DFT results

| Formula | Symmetry | Functional | Result |
|---|---|---|---|
| Mg3Pb4S7 | R-3m | GGA-PBEsol | unit cell volume (hexagonal axes, 42 atoms) 926.2 Å³ |
| Mg2GeSiN4 | Pc | PET-OMAD-S (machine-learned potential) | volume of the unit cell 179.5 Å³; number of formula units Z 2 |
| Mn2Fe4AlS8 | Amm2 | r²SCAN | conventional cell volume 609.0 Å³; number of formula units Z 2; volume per atom 20.30 Å³ |
| Ge2SbPTe5 | P3m1 | rev-vdW-DF2 | unit-cell volume (9 atoms) 252.9 Å³ |
| beryllium telluride | P4_2/mnm | GGA-PBEsol | cell volume 185.1 Å³; number of atoms in the cell 8; volume per atom 23.14 Å³ |
| In2S3 | Fddd | r²SCAN+rVV10 | unit cell volume (Z = 16) 1811 Å³ |
| NbW2TiC4 | Cmm2 | HSE | conventional cell volume 170.2 Å³; number of atoms in the cell 16 |
| BaAl2SnO6 | R32 | GGA-PBEsol | unit cell volume (hexagonal axes) 332.1 Å³; number of formula units Z 3; volume per atom 11.07 Å³ |